| crystal | symmetry | case | method | result |
|---|---|---|---|---|
| chalcopyrite CuGaS2 | I-42d, tetragonal | carriers: electrons | PBEsol, with HSE06's band energies | share of electron resistivity from LA and TA phonon scattering (nearest 5%) 0.0 %; m*_DOS (electrons, HSE06 bands) 0.20 m0 |
| Ta3B2C2 | Immm, orthorhombic | - | DFT (PBE) | density 13.55 g/cm^3; energy above the lowest-energy combination of other phases 528 meV per atom; E_coh 7.63 eV per atom; total DOS at the Fermi energy 0.40 per eV per atom |
| KRh4As3 | P4/mmm, tetragonal | - | DFT (r2SCAN) | computed E_gap 0.00 eV |
| RbCuBr4 | P2_1/c, monoclinic | - | r2SCAN+rVV10 | density 4.20 g/cm^3; energy above the lowest-energy combination of other phases 52 meV per atom; E_coh 2.67 eV per atom |
| KYZrS4 | Pmma | - | r2SCAN+rVV10 | density 2.92 g/cm^3; E_coh 5.37 eV per atom |
| Li4BiSe2Br3 | R-3m, rhombohedral | - | r2SCAN+D4 | total magnetic moment per atom 0.00 μ_B/atom |
| α-Sr2VO4 | - | - | r2SCAN+U | density 5.14 g/cm^3; energy above the lowest-energy combination of other phases -10 meV per atom |
| layered LiRhO2 | - | +1.6% uniaxial deformation along [11-20] | PET-OMat-S (machine-learned potential) | minimum optical phonon frequency ω_min at the Γ point (imaginary modes negative) 104.4 1/cm |